formula	space group	method	remark	magnetic moment per formula unit [μB]
Cr23C6	Fm-3m	LAK	-	6.85
Fe2Ni6Pd	C2/m	HISS	another spin order may be lower	11.67
Rb2AgCrI6	P-3m1	r2SCAN	another spin order may be lower	3.0
MgZrRh2	Fm-3m	r2SCAN	-	0.00